Sr₃CaTe₄ in Cmmm, orthorhombic, evaluated at temperature T = 300 K
functional: r²SCAN+rVV10
lattice thermal conductivity: 7.2 W m⁻¹ K⁻¹
kL (no isotope scattering): 7.3 W m⁻¹ K⁻¹
lattice thermal conductivity κL for 100 nm grains: 4.5 W m⁻¹ K⁻¹
lattice component of thermal diffusivity: 6.3 mm²/s
volumetric heat capacity at constant volume: 1.13 MJ/(m³ K)
anharmonic linewidth/frequency (heat-capacity-weighted, %): 1.1

Ba2CuSi2O7 in P-421m, at 300 K
functional: r²SCAN
κph ∥ a: 2.0 W m⁻¹ K⁻¹
b-direction phonon thermal conductivity kph: 2.0 W m⁻¹ K⁻¹
LTC along the c-axis: 1.4 W m⁻¹ K⁻¹

CaIn2Se4 in Cccm, at 600 K
functional: r²SCAN+rVV10
lattice thermal conductivity: 0.68 W m⁻¹ K⁻¹
kL (no isotope scattering): 0.68 W m⁻¹ K⁻¹
lattice thermal conductivity κL for 100 nm grains: 0.61 W m⁻¹ K⁻¹
lattice component of thermal diffusivity: 0.45 mm²/s
volumetric heat capacity at constant volume: 1.50 MJ/(m³ K)
anharmonic linewidth/frequency (heat-capacity-weighted, %): 7.7

NaTbS₂ in R3̄m, rhombohedral, evaluated at temperature T = 600 K
functional: r²SCAN
lattice thermal conductivity: 1.9 W m⁻¹ K⁻¹
kL (no isotope scattering): 1.9 W m⁻¹ K⁻¹
lattice thermal conductivity κL for 100 nm grains: 1.6 W m⁻¹ K⁻¹
lattice component of thermal diffusivity: 1.1 mm²/s
volumetric heat capacity at constant volume: 1.78 MJ/(m³ K)
anharmonic linewidth/frequency (heat-capacity-weighted, %): 5.3

GaGeMoO₆ in P4₂nm, tetragonal, evaluated at temperature T = 600 K
functional: r²SCAN+U
lattice thermal conductivity: 7.9 W m⁻¹ K⁻¹
kL (no isotope scattering): 8.0 W m⁻¹ K⁻¹
lattice thermal conductivity κL for 100 nm grains: 6.1 W m⁻¹ K⁻¹
lattice component of thermal diffusivity: 2.1 mm²/s
volumetric heat capacity at constant volume: 3.72 MJ/(m³ K)
anharmonic linewidth/frequency (heat-capacity-weighted, %): 3.6

NaLiS in P4/nmm, tetragonal, evaluated at temperature T = 300 K
functional: r²SCAN
κph ∥ a: 4.6 W m⁻¹ K⁻¹
b-direction phonon thermal conductivity kph: 4.6 W m⁻¹ K⁻¹
LTC along the c-axis: 3.8 W m⁻¹ K⁻¹

SrB2C2 in I4/mcm, at 300 K
functional: r²SCAN
lattice thermal conductivity: 35 W m⁻¹ K⁻¹
kL (no isotope scattering): 38 W m⁻¹ K⁻¹
lattice thermal conductivity κL for 100 nm grains: 21 W m⁻¹ K⁻¹
lattice component of thermal diffusivity: 18 mm²/s
volumetric heat capacity at constant volume: 1.96 MJ/(m³ K)
anharmonic linewidth/frequency (heat-capacity-weighted, %): 0.78

Cr₃(PO₄)₂ in P2₁/c, monoclinic, evaluated at temperature T = 300 K
functional: r²SCAN+U
lattice thermal conductivity: 6.3 W m⁻¹ K⁻¹
kL (no isotope scattering): 6.3 W m⁻¹ K⁻¹
lattice thermal conductivity κL for 100 nm grains: 4.4 W m⁻¹ K⁻¹
lattice component of thermal diffusivity: 2.7 mm²/s
volumetric heat capacity at constant volume: 2.36 MJ/(m³ K)
anharmonic linewidth/frequency (heat-capacity-weighted, %): 1.5

Ba7Pd(BO3)6 in R-3, at 300 K
functional: r²SCAN
κph ∥ a: 1.3 W m⁻¹ K⁻¹
b-direction phonon thermal conductivity kph: 1.3 W m⁻¹ K⁻¹
LTC along the c-axis: 1.5 W m⁻¹ K⁻¹

MgScO(BO3) in Pnma, at 600 K
functional: r²SCAN
lattice thermal conductivity: 3.6 W m⁻¹ K⁻¹
kL (no isotope scattering): 3.7 W m⁻¹ K⁻¹
lattice thermal conductivity κL for 100 nm grains: 3.1 W m⁻¹ K⁻¹
lattice component of thermal diffusivity: 1.0 mm²/s
volumetric heat capacity at constant volume: 3.51 MJ/(m³ K)
anharmonic linewidth/frequency (heat-capacity-weighted, %): 5.0

MgS in R3m, rhombohedral, evaluated at temperature T = 600 K
functional: r²SCAN
κph ∥ a: 15 W m⁻¹ K⁻¹
b-direction phonon thermal conductivity kph: 15 W m⁻¹ K⁻¹
LTC along the c-axis: 14 W m⁻¹ K⁻¹

SrPtSbO₆ in P312, trigonal, evaluated at temperature T = 300 K
functional: r²SCAN
remark: metallic, and in good metals electrons carry most of the heat; the lattice part leaves out scattering by electrons, so may be too high
lattice thermal conductivity: 5.5 W m⁻¹ K⁻¹
kL (no isotope scattering): 5.5 W m⁻¹ K⁻¹
lattice thermal conductivity κL for 100 nm grains: 3.8 W m⁻¹ K⁻¹
lattice component of thermal diffusivity: 2.5 mm²/s
volumetric heat capacity at constant volume: 2.21 MJ/(m³ K)
anharmonic linewidth/frequency (heat-capacity-weighted, %): 1.4